Computed values

Within r2SCAN meta-GGA, LuLiTe2 in P3m1 is found to have a ΔHf of -1.44 eV per atom.
Within HSE06 hybrid DFT, Br incorporated on the S sublattice in NdPS in Pnma (4c (0.48, 0.25, 0.69)) (remark: 4f levels left out) is found to have a trap level Et − Ev (+1/0) of 0.75 eV and a donor ionization energy (+1/0) of 0.02 eV.